Simulation summary

HSE gives the Ti(Si)-S(C) associate in 4H-silicon carbide a complex binding energy (Fermi level at the valence band maximum, energy cost of separating the pair) of 0.83 eV, a complex binding energy (Fermi level in the middle of the gap, energy cost of separating the pair) of 0.83 eV, a complex binding energy (Fermi level at the conduction band minimum, energy cost of separating the pair) of 1.49 eV and a complex binding energy (neutral pair from neutral constituents, energy cost of separating the pair) of 1.62 eV.
PBE0 gives the Zr(Si)-F(O) associate in alpha-quartz silica a complex binding energy (F(O)^• + Zr(Si)^× → (F(O)–Zr(Si))^•, energy cost of separating the pair) of 1.06 eV and a complex binding energy (F(O)′ + Zr(Si)^× → (F(O)–Zr(Si))′, energy cost of separating the pair) of 0.92 eV.
HSE predicts that the H(i)-Y(Hf) associate in o-hafnium oxide (space group Pca21) has a complex binding energy (Y(Hf)^× + H(i)^• → (Y(Hf)–H(i))^•, energy cost of separating the pair) of 0.13 eV, a complex binding energy (Y(Hf)′ + H(i)^• → (Y(Hf)–H(i))^×, energy cost of separating the pair) of 0.26 eV and a complex binding energy (Y(Hf)′ + H(i)′ → (Y(Hf)–H(i))′′, energy cost of separating the pair) of 0.22 eV.
r²SCAN predicts that the H(i)-Li(Mg) associate in magnesium oxide (MgO) (space group Fm-3m) has a complex binding energy (Li(Mg)′ + H(i)^• → (Li(Mg)–H(i))^×, energy cost of separating the pair) of 1.25 eV and a complex binding energy (Li(Mg)′ + H(i)′ → (Li(Mg)–H(i))′′, energy cost of separating the pair) of -0.31 eV.
r²SCAN predicts that the Mg(Al)-Ge(Al) associate in α-alumina (space group R-3c) (remark: some electrons of Ge_Al–Mg_Al(-4) may be the host's own; some electrons of Ge_Al(-3) may be the host's own) has a complex binding energy (Ge(Al)′′′ + Mg(Al)′ → (Ge(Al)–Mg(Al))′′′′, energy cost of separating the pair) of -0.94 eV.
PBE0 gives the Si(In)-Mo(In) associate in bixbyite indium oxide a complex binding energy (Mo(In)^••• + Si(In)^• → (Mo(In)–Si(In))^••••, energy cost of separating the pair) of -0.28 eV, a complex binding energy (Mo(In)^•• + Si(In)^• → (Mo(In)–Si(In))^•••, energy cost of separating the pair) of -0.04 eV and a complex binding energy (Mo(In)^• + Si(In)^• → (Mo(In)–Si(In))^••, energy cost of separating the pair) of 0.00 eV.
PBE0 gives B on Si's site next to C on Si's site in β-Si3N4 (space group P63/m) (remark: some electrons of B_Si–C_Si(-4) may be the host's own; B_Si–C_Si(-4) may not be converged) a complex binding energy (B(Si)′ + C(Si)′′′ → (B(Si)–C(Si))′′′′, energy cost of separating the pair) of -0.68 eV.
r²SCAN gives the Ti(Hf)-P(Si) associate in hafnon (hafnium silicate) a complex binding energy (P(Si)^• + Ti(Hf)^× → (P(Si)–Ti(Hf))^•, energy cost of separating the pair) of 0.10 eV, a complex binding energy (P(Si)^• + Ti(Hf)′ → (P(Si)–Ti(Hf))^×, energy cost of separating the pair) of 0.52 eV, a complex binding energy (P(Si)^• + Ti(Hf)′′ → (P(Si)–Ti(Hf))′, energy cost of separating the pair) of 0.99 eV, a complex binding energy (P(Si)′ + Ti(Hf)′ → (P(Si)–Ti(Hf))′′, energy cost of separating the pair) of 0.15 eV and a complex binding energy (P(Si)′ + Ti(Hf)′′ → (P(Si)–Ti(Hf))′′′, energy cost of separating the pair) of 0.12 eV.